DFT results

Sc4Pd3Ag [P4/mmm] by r²SCAN -> bulk modulus 112 GPa
rhombohedral CoMn<sub>4</sub> [R-3m, #166] by r²SCAN -> bulk modulus 96 GPa
MoRh2Zn [P4/mmm] by r²SCAN -> bulk modulus 233 GPa
tetragonal Ni<sub>4</sub>P<sub>3</sub>Y [P4/mmm, #123] by r²SCAN -> bulk modulus 167 GPa
cubic AuMoTa<sub>2</sub> [Fm-3m, #225] by HSE -> bulk modulus 229 GPa
monoclinic MnRhTe<sub>4</sub> [P2/m, #10] by r2SCAN+rVV10 -> bulk modulus 45 GPa
Cs2PdSe2 [Pbam] by r²SCAN -> bulk modulus 28 GPa
orthorhombic B<sub>3</sub>KO<sub>9</sub>Sr<sub>4</sub> [Ama2, #40] by r²SCAN -> bulk modulus 84 GPa
triclinic C<sub>16</sub>H<sub>18</sub>Cu<sub>3</sub>N<sub>2</sub>O<sub>18</sub>P<sub>4</sub> [P-1, #2] by r2SCAN+rVV10 -> bulk modulus 29 GPa
tetragonal BaCa<sub>3</sub>H<sub>4</sub>Mg<sub>4</sub>P<sub>4</sub> [I4mm, #107] by r²SCAN -> bulk modulus 46 GPa
tetragonal Ag<sub>2</sub>RuSc<sub>3</sub> [P4/mmm, #123] by r²SCAN -> bulk modulus 103 GPa
cubic B<sub>6</sub>Ba [Pm-3m, #221] by optB88-vdW -> bulk modulus 144 GPa
orthorhombic KSTl [Pnma, #62] by r²SCAN -> bulk modulus 16 GPa
Ba2YSnO6 [Fm-3m] by MACE-MPA-0 (machine-learned potential) -> bulk modulus 108 GPa
hexagonal BaCaGa<sub>2</sub>Si<sub>2</sub> [P6<sub>3</sub>/mmc, #194] by r²SCAN -> bulk modulus 56 GPa
Y4GeSbTe2 [P2/m] by r2SCAN+rVV10 -> bulk modulus 66 GPa
monoclinic Al<sub>2</sub>Ga<sub>2</sub>P<sub>3</sub>Sb [Cm, #8] by PET-OMat-S (machine-learned potential) -> bulk modulus 67 GPa
monoclinic FeGeLaSi [P2<sub>1</sub>/m, #11] by r²SCAN -> bulk modulus 88 GPa
tetragonal Ga<sub>3</sub>K<sub>2</sub> [I4/mmm, #139] by r²SCAN -> bulk modulus 27 GPa
tetragonal BTa<sub>4</sub>Zn [P4/mcc, #124] by r²SCAN -> bulk modulus 215 GPa
rhombohedral N<sub>8</sub>Sc<sub>3</sub>TaZr<sub>4</sub> [R-3m, #166] by r²SCAN -> bulk modulus 255 GPa
tetragonal Ba<sub>5</sub>Ge<sub>3</sub> [P4/ncc, #130] by r²SCAN -> bulk modulus 25 GPa
BaSrCa2P2O [I4mm] by r²SCAN -> bulk modulus 56 GPa
tetragonal AlBHfTi<sub>2</sub> [P4/mmm, #123] by PET-OMat-S (machine-learned potential) -> bulk modulus 128 GPa